Calculations on trigonal Ag₂Te (silver telluride) (space group P3̄m1, No. 164) with r²SCAN+rVV10 yield an electron density of states mass of 0.056 m_e, an effective density of conduction states at 300 K of 3.3e+17 per cm³, a distance to the next conduction band of 1.30 eV, a hole mass of 0.66 m_e, a hole density of states mass of 2.1 m_e and an effective density of valence states at 300 K of 7.5e+19 per cm³. Measurements on Ag2Te (β, Fm-3m) find a hole mass of 1.5 m_e.
With r²SCAN+U shifted to the HSE06 gap, we obtain for trigonal Rb₃Ce(AsO₄)₂ (space group P3̄m1, No. 164) a refractive index at long wavelengths of 1.66, an electronic permittivity of 2.74, a refractive index at 589 nm of 1.67, a birefringence at long wavelengths of 0.017, a birefringence at 589 nm of 0.017 and a Abbe number of 57.
Calculations on a tetragonal BaMgO₂(100) slab (space group P4/nmm, No. 129) (11.8 Å film) with r²SCAN+D4 yield a surface ionization energy of 4.2 eV.
With r²SCAN+rVV10, we obtain for Mn2Se3 (space group P-3m1) an energy of formation of -0.7 eV/atom.
Calculations on orthorhombic CsPr(SO₄)₂ (cesium praseodymium sulfate) (space group Pnna, No. 52) with DFT-r2SCAN yield a nearest neighbours (S–O) of 1.48 Å, a nearest neighbours (Pr–O) of 2.47 Å and a nearest neighbours (Cs–O) of 3.17 Å.
With r²SCAN+rVV10, we obtain for monoclinic PtI₃ (platinum triiodide) (space group C2/c, No. 15) an energy above hull of 0.0 meV/atom, a cohesive energy of 2.80 eV/atom, a density of 7.21 g/cm³ and a formation energy with spin-orbit coupling of -0.156 eV/atom. In experiments on it, the density is 7.414 g/cm³. In experiments on Pt2I6 (phase not stated), the formation enthalpy is -168 kJ/mol.
Calculations on monoclinic Zn₃Al₄Cr₂O₁₂ (space group C2/m, No. 12) with DFT-HSE06 yield a calculated band gap of 5.2 eV.
With DFT-r2SCAN, we obtain for Ca2Mg3Au2Ga (space group Cm) a shear modulus of 20.4 GPa, a Young's modulus of 54.0 GPa, a Poisson ratio of 0.32, a density of 5.64 g/cm³, a hydrostatic bulk modulus of 49.5 GPa and a universal anisotropy index of 2.5.
Calculations on tetragonal Zr₆WPt (space group I4/mmm, No. 139) (at 4.5 GPa) with DFT-r2SCAN yield a lattice constant a of 4.667 Å, a lattice constant c of 14.70 Å, a density of 9.611 g/cm³, a mean distance to the nearest neighbour of 2.898 Å, a shortest distance from Pt to its first shell of neighbours of 2.853 Å and a longest distance from Pt to its first shell of neighbours of 2.853 Å.
Calculations on tetragonal ScMnNiP₂ (space group I4̄m2, No. 119) with DFT-r2SCAN yield a nearest neighbours (P–P) of 2.24 Å, a nearest neighbours (Mn–P) of 2.28 Å, a nearest neighbours (Ni–P) of 2.28 Å and a nearest neighbours (Sc–P) of 2.87 Å.
With r²SCAN+rVV10, we obtain for orthorhombic ordered In₀.₅Al₀.₅Sb (space group Pmc2₁, No. 26) a net moment of 0.0 μB/atom.
With r²SCAN+U shifted to the HSE06 gap, we obtain for Fr2CeAgCl6 (space group Fm-3m) a refractive index at long wavelengths of 1.67, an electronic permittivity of 2.78, a refractive index at 589 nm of 1.69, a Abbe number of 56, an onset of direct absorption at 1 per μm of 5.90 eV and a calculated onset above band gap of 1.19 eV.
Calculations on HfTiCo2Ir2Zn2 (space group P-4m2) with DFT-r2SCAN yield a sizes of spin moments (with spin-orbit coupling, Co) of 1.22 μB.
With PET-OMAD-S (machine-learned potential), we obtain for a tetragonal BaIn₃Bi(100) slab (space group I4mm, No. 107) (7.3 Å film) (remark: doubtful: the cells may differ in a second way, such as a distortion that only some of them made, so their differences needn't come from the stated change) a surface energy of 0.4 J/m2.
Calculations on rhombohedral MgAl₂Se₄ (space group R3̄m, No. 166) with r²SCAN+rVV10 yield a bulk modulus of 37 GPa.
With vdW-DF3-opt2, we obtain for orthorhombic Ag₄Bi₃ (space group Immm, No. 71) a net moment of 0.0 μB/atom.
Calculations on a monoclinic Sr₂InSn(100) slab (space group P2₁/m, No. 11) (6.2 Å film) with r²SCAN+SOC yield a work function of 3.1 eV.
Calculations on monoclinic Sn₂Si₄GeC (space group Pm, No. 6) (at 3 GPa) with DFT-r2SCAN yield a lattice constant a of 6.651 Å, a lattice constant b of 3.856 Å, a lattice constant c of 6.721 Å, a density of 4.464 g/cm³, a mean distance to the nearest neighbour of 2.185 Å and a shortest distance from Si to its first shell of neighbours of 1.922 Å.
With AM05, we obtain for trigonal SrMg₂N₂ (space group P3̄m1, No. 164) (+1.5% uniaxial strain along [1-100]) a calculated smallest direct gap of 1.769 eV.
Calculations on tetragonal MnAu₃ (space group I4/mmm, No. 139) with DFT-r2SCAN yield a plasma frequency of 5.98 eV, a rms Fermi velocity of 8.19 ×10⁵ m/s, a resistivity times mean free path of 11.7 ×10⁻¹⁶ Ω m², a lowest plasma frequency of 5.80 eV, a highest plasma frequency of 6.31 eV and a resistivity times mean free path along best axis of 10.8 ×10⁻¹⁶ Ω m².
Calculations on the (010) surface of CdZn3Se4 (space group Amm2) (ending in Se over 2 Zn, from the bulk band edges) with r²SCAN+rVV10 yield a surface electron affinity of 4.4 eV.
With DD-RSH-CAM, we obtain for YLuV2O8 (space group I-4) a calculated smallest direct gap of 5.490 eV.
With DFT-r2SCAN, we obtain for V_Sb (q = 0) in tetragonal GaB₄P₄Sb (space group I4̄, No. 82) (40-atom cell) a net spin moment of the cell of 1 μB and a largest spin moment on one atom of 0.097 μB.
With DFT-HSE06, we obtain for Li2CaPbCl6 (space group R3) (+3% uniaxial strain along [0001], other dimensions held) (remark: doubtful) a hole mass (harmonic mean over directions) of 2.935 m_e.